## WMo2Fe (Cmmm)
r2SCAN meta-GGA results
shear modulus: 118 GPa
Young's modulus: 304 GPa
Poisson ratio: 0.29
density: 12.1 g/cm³
hydrostatic bulk modulus: 245 GPa
universal anisotropy index: 0.03

## Cs4U2V2O13 (Pmmn)
r2SCAN meta-GGA results
shear modulus: 18.5 GPa
Young's modulus: 47.0 GPa
Poisson ratio: 0.27
density: 5.27 g/cm³
hydrostatic bulk modulus: 32.1 GPa
universal anisotropy index: 0.37